Calculated properties

When monoclinic CsEuPSe4 [#11] is calculated with r2SCAN+rVV10, the B/G is 3.08, the longitudinal speed of sound is 2.32 km/s, the transverse acoustic velocity is 1.10 km/s, the average sound speed v_avg is 1.24 km/s, the TD is 118 K and the glass limit of κ_lat is 0.26 W/(m K).
When orthorhombic CuInHfS4 [#74] is calculated with r2SCAN, the electron band mass is 0.38 m_0.
We ran r2SCAN on hexagonal Ni2ZrGe [#194] and found that its D_calc is 8.20 g/cm³, its energy relative to the most stable decomposition products is 32 meV atom⁻¹, its cohesive energy is 5.36 eV per atom and its D(EF) is 0.64 per eV per atom.
When Pd8AlP2 [C2/m] is calculated with r2SCAN, the width of the energy range where the principal components of Re ε differ in sign is 0.00 eV and the mean interband ε″ (800–2500 nm) is 40.
When WC-type tantalum nitride (+6.75% shear strain between [1-100] and [11-20]) is calculated with rev-vdW-DF2, the DOS within ~0.2 eV of EF is 0.034 states/eV per atom, the elastic strain energy is 36.16 meV atom⁻¹ and the τ_shear is 16.14 GPa.
We ran PET-OMat-S (machine-learned potential) on orthorhombic V4CrMo [#65] and found that its volume is 13.5 Å^3/atom.
When monoclinic Na2CaHgF8 [#10] is calculated with r2SCAN, the E_above_hull is 53 meV atom⁻¹, the cohesive energy is 3.44 eV per atom, the D_calc is 4.59 g/cm³ and the formation energy with SOC is -2.466 eV per atom.
We ran r2SCAN with HSE06 band edges on In on Cd's site in CdGa4As4Se [R3m] and found that its (+/0) charge transition level above the VBM is 1.11 eV and its (+/0) charge transition level below the CBM is 0.00 eV.